Simulation summary

LaBi2ScO6 (lanthanum bismuth scandium oxide) (No. 4); r2SCAN+rVV10; enthalpy of formation -2.54 eV per atom
Cs2Bi3 (Fmmm); r2SCAN+rVV10; enthalpy of formation -0.43 eV per atom
In4GaN5 (indium gallium nitride) (No. 44); DFT-PBEsol; enthalpy of formation -0.08 eV per atom
NaSbO3 (sodium antimonate) (No. 63); DFT-r2SCAN; enthalpy of formation -1.80 eV per atom
Hf4GaSi (hafnium gallium silicide) (No. 97); MACE-MPA-0 (machine-learned potential); enthalpy of formation -0.58 eV per atom
Fe5Co intermetallic (No. 164); DFT-r2SCAN; enthalpy of formation -0.08 eV per atom
V16CSe15 (No. 42); DFT-r2SCAN; enthalpy of formation -0.95 eV per atom
MgFeSn2O6 (magnesium iron tin oxide) (No. 146); DFT-r2SCAN; enthalpy of formation -1.91 eV per atom